Calculated properties

According to HSE06 + SOC, conduction electrons in Ag2HgSiTe4 (I-42m, no. 121) has a 300 K Seebeck coefficient when doped to 1e+18 carriers per cubic centimeter of -178 μV K⁻¹, a 300 K Seebeck coefficient when doped to 1e+19 carriers per cubic centimeter of -89 μV K⁻¹ and a 300 K Seebeck coefficient when doped to 1e+20 carriers per cubic centimeter of -52 μV K⁻¹.
At the r²SCAN+rVV10 with HSE06 band edges level, the point defect Al_{Sn} in 2H-SnS2 (P-3m1, no. 164) shows a N_unpaired (q = 0) of 1 and a N_unpaired (q = -1) of 0.00.
At the r²SCAN+rVV10 level, RbCdSnCl5 (C2/c, no. 15) shows a principal component of the electric field gradient at the rubidium site of 4.08 ×10²¹ V/m², a rubidium electric field gradient (EFG) asymmetry parameter of 0.10, a modulus of the rubidium nuclear quadrupole coupling e²Qq/h of 13.2 MHz, a highest-frequency Rb NQR line of 6.60 MHz, a principal component of the electric field gradient at the cadmium site of -4.29 ×10²¹ V/m² and a cadmium electric field gradient (EFG) asymmetry parameter of 0.94.
At the DFT-r2SCAN level, SrFeBi2O6 (R3, no. 146) (+1% [0001] uniaxial strain) shows a net spin moment of 0.40 μB/atom.
According to r²SCAN+rVV10, bilayer PdTeSe (remark: this method failed a lab check: work of separation) has a reversible work of separation per unit interface area of 0.598 J/m^2.
At the DFT-r2SCAN level, La5Co2Ag (I4/mcm) shows a bulk modulus of 37 GPa.
At the DFT-r2SCAN level, BaMn2O4 (I41/a) shows a ρ of 5.36 g/cc, a signed distance to the hull of all other phases (positive above) of 55 meV/atom and an energy of cohesion of 5.21 eV/atom.
According to PBEsol+DMFT, the point defect Mn_{Ti} in TiZnIn2 (P4/mmm, no. 123) (Mn doping level: 25%) has a maximum dynamically screened moment of a d shell in the paramagnetic state of 3.419 μB and a maximum instantaneous local moment of a d shell of 3.565 μB.
At the r²SCAN shifted to the HSE06 gap level, wadeite (K2ZrSi3O9) shows an energy at which direct absorption first reaches 1 per micrometre of 6.95 eV, a calculated blueshift of the absorption onset from the bandgap of 0.27 eV, an energy at which direct absorption first reaches 10 per micrometre of 7.10 eV, a 589 nm absorption coefficient due to k-conserving transitions of 0.00 per μm and an ideal PCE at 0.5 μm absorber thickness (direct transitions only) of 0.0 %.
According to DFT-PBEsol, LiHfNO (Pmmn) has a conduction-band effective mass of 0.56 m_0.
At the DFT-r2SCAN level, ScHf5N4 (C2/m, no. 12) shows a 44 component of the elastic stiffness tensor in Voigt notation of 112 GPa, a 55 component of the elastic stiffness tensor in Voigt notation of 95.8 GPa, a 66 component of the elastic stiffness tensor in Voigt notation of 140 GPa, a 15 component of the elastic stiffness tensor in Voigt notation of -10.4 GPa, a 25 component of the elastic stiffness tensor in Voigt notation of 13.2 GPa and a 35 component of the elastic stiffness tensor in Voigt notation of 22.8 GPa.
At the DFT-r2SCAN level, Ba2PtO3 (Immm, no. 71) shows a principal component of the electric field gradient at the barium site of -5.52 ×10²¹ V/m², a barium electric field gradient (EFG) asymmetry parameter of 0.04, a modulus of the barium nuclear quadrupole coupling e²Qq/h of 31.5 MHz and a highest-frequency Ba NQR line of 15.7 MHz.
At the DFT-r2SCAN level, SrRu3O9 (P21/m, no. 11) (at 300 kelvin) shows a median mean free path (MFP) of heat-conducting phonons of 34 nm, a thermal-conductivity-weighted median phonon group velocity of 3.2 km/s and a median relaxation time of heat-carrying phonons of 9.6 ps.
At the DFT-r2SCAN level, HfY on amorphous HfO2 (remark: a learned potential made the glass) shows a work function Φ of the detached electrode of 3.00 eV and a rigid work of separation of 3.65 J/m^2.
At the r²SCAN+U level, LaCoTeO6 (P312) (at 300 K) shows a cubic force at classical thermal amplitudes (% of harmonic) of 13, a Γ_4ph as a percentage of Γ_total for heat-carrying phonons of 4 and a percentage contribution of tunneling to thermal conductivity of 2.
According to DFT-r2SCAN, Sc4Ag3Ga (R-3m) has a Bader volume averaged over Sc sites of 12.1 Å3, a Bader volume averaged over Ag sites of 27.2 Å3 and a Bader volume averaged over Ga sites of 27.3 Å3.
At the DFT-r2SCAN level, ZrCuZn (Immm, no. 71) shows a 400–700 nm absorption cross section per volume of a sphere in water in the small-particle limit of 14 μm²/μm³ and a 700–1350 nm absorption cross section per volume of a sphere in water in the small-particle limit of 3.8 μm²/μm³.
According to DFT-r2SCAN, BaAuGa2 (R-3m, no. 166) has an unscreened free-electron (Drude) plasma energy of 4.59 eV, a smallest principal value of unscreened ħω_p of 3.09 eV, a position of the lowest plasmon resonance of 11.02 eV, a localised surface plasmon Q factor (−ε1/ε2) for 633 nm light of 0.50 and a solar absorptance of an opaque sample of 45 %.
According to r²SCAN+U shifted to the HSE06 gap, Ni2UO2(PO4)2 (C2/m, no. 12) has an energy at which direct absorption first reaches 1 per micrometre of 3.63 eV, a calculated blueshift of the absorption onset from the bandgap of 0.28 eV, an energy at which direct absorption first reaches 10 per micrometre of 4.29 eV, a 589 nm absorption coefficient due to k-conserving transitions of 0.00 per μm and an ideal PCE at 0.5 μm absorber thickness (direct transitions only) of 0.7 %.
At the DFT-r2SCAN level, Sc2C (P63/mmc, no. 194) shows a scandium 3d density of states at the Fermi energy per eV per scandium atom of 0.56 and a carbon 2p density of states at the Fermi energy per eV per carbon atom of 0.037.
According to DFT-PBEsol, PbGe5SiC (Pmm2, no. 25) has an E_form of 0.37 eV/atom.
At the r²SCAN+rVV10 level, NaPaBr4 (C2/m, no. 12) shows an in-plane electron mass of 7.3 m_0, an electron DOS mass mde of 12 m_0, a conduction band effective density of states Nc at 300 K of 1.1e+21 per cm³, a splitting between the lowest CB and the next like-spin CB of 0.00 eV, an energy separation to the opposite-spin conduction band minimum of 0.20 eV and an effective hole mass of 4.5 m_0.
According to r²SCAN + SOC, BaMgAsH (P3m1) has a spin splitting of the valence band of 0.00 meV and a spin-splitting energy ΔE (CB) of 20 meV.
According to SevenNet-0 (machine-learned potential), KNaIn2As2 (Cm, no. 8) (m/n superlattice, m = 1, n = 1) has a bulk modulus of 17 GPa.
At the DFT-r2SCAN level, Ag3In2 (P-3m1) shows a calculated Eg of 0.00 eV.
At the DFT-r2SCAN level, Cs2NpTa3O12 (R-3m, no. 166) shows an electron DOS mass mde of 38 m_0, a conduction band effective density of states Nc at 300 K of 5.8e+21 per cm³, an energy difference between the first and second conduction bands of 0.56 eV, an effective hole mass of 2.8 m_0, a hole DOS effective mass of 11 m_0 and a VB effective density of states at 300 K of 9.4e+20 per cm³.
At the r²SCAN + SOC level, conduction electrons in Zn3InAlSe6 (R3, no. 146) shows a 300 K Seebeck coefficient when doped to 1e+18 carriers per cubic centimeter of -277 μV K⁻¹, a 300 K Seebeck coefficient when doped to 1e+19 carriers per cubic centimeter of -110 μV K⁻¹ and a 300 K Seebeck coefficient when doped to 1e+20 carriers per cubic centimeter of -29 μV K⁻¹.
At the PBEsol+DMFT at 600 K with U = 6.8 eV and a fixed double counting level, Co7H (R-3m, no. 166) (u: 6.8, double counting: fixed, kelvin: 600) shows a smaller of the magnetic-ion shares of the valence and conduction band edge states in DMFT, taken as 0 when no gap exists or a wide band sets it of 0.00 %.
According to r²SCAN with HSE06 band edges, the point defect O_{i} in BaTi2O5 (Pnma, no. 62) (at the defect's most favorable μ limit) has a formation energy (charge +1, Fermi level at VBM) of 0.84 eV, a formation energy (charge 0, Fermi level at VBM) of 1.96 eV, a formation energy (charge -1, Fermi level at VBM) of 5.32 eV and a formation energy (charge -2, Fermi level at VBM) of 8.00 eV.
According to r²SCAN+U, Ca6Ni5O15 (P21, no. 4) (at 300 kelvin) has a lattice thermal conductivity κL in the a direction of 3.7 W/m-K, a lattice contribution to the b-axis thermal conductivity of 2.6 W/m-K and a lattice thermal conductivity along the c axis of 4.2 W/m-K.
According to r²SCAN+rVV10, C8H8N2Se (P21/c) has a principal component of the electric field gradient at the selenium site of 54.9 ×10²¹ V/m² and a selenium electric field gradient (EFG) asymmetry parameter of 0.47.
At the DFT-HSE06 level, NiHf2S4 (C2/m, no. 12) shows a calculated Eg of 0.00 eV.